Computed values

At the r2SCAN level, orthorhombic Pd5AuCu8 [Amm2] shows a unit cell volume of 368.9 Å³ and a number of atoms in the cell of 28. According to HSE06, Ba2IrHgN [P4/mmm] has a volume of the conventional unit cell of 129.9 Å³ and a number of formula units Z of 1. At the PBE level, FeCoNi [I4mm] shows a volume of the conventional unit cell of 67.38 Å³ and a number of atoms in the cell of 6. At the r2SCAN+rVV10 level, monoclinic PbCdSn2Te4 [C2/m] shows a conventional cell volume (Z = 2) of 501.3 Å³. According to PBEsol, orthorhombic CdIn7Sn [Fmm2] has a unit-cell volume of 898.1 Å³ and a number of formula units Z of 4. At the LDA level, cubic ScPtRhIn [F-43m] shows a unit-cell volume of 259.1 Å³, a number of atoms in the cell of 16 and a volume per atom of 16.19 Å³. According to r2SCAN, Sr2MnZrO6 [Fm-3m] has a unit cell volume of 495.6 Å³ and a number of formula units Z of 4. At the HSE06 level, HfTi7N8O4 [Imm2] shows a unit cell volume of 572.8 Å³ and a number of formula units Z of 2. At the r2SCAN level, rhombohedral Y4Zn3Ga [R-3m] shows a unit cell volume (hexagonal axes) of 544.6 Å³, a number of atoms in the cell of 24 and a volume per atom of 22.69 Å³. According to HSE06+D3(BJ), ZrTi3Se8 [R-3m] has a unit cell volume (hexagonal axes, 36 atoms) of 787.5 Å³ and a volume per atom of 21.88 Å³. At the PET-OMAD-S (machine-learned potential) level, trigonal NbWCN [P3m1] shows a unit-cell volume (12 atoms) of 127.7 Å³. According to TM, TiVW [P3m1] has a unit cell volume (3 atoms) of 45.52 Å³. At the r2SCAN level, tetragonal TiNb4C4 [I4/m] shows a cell volume V of 221.0 Å³ and a number of atoms in the cell of 18. At the N12 level, MgNiO2 [Pmmm] shows a unit cell volume (4 atoms) of 35.21 Å³. According to PBEsol, tetragonal Sr2MgPd4Sb3 [P-4m2] has a unit cell volume (10 atoms) of 222.5 Å³ and a volume per atom of 22.25 Å³. At the PBEsol level, rhombohedral Ga2B3NP4 [R3m] shows a volume of the unit cell (hexagonal axes, 30 atoms) of 406.4 Å³.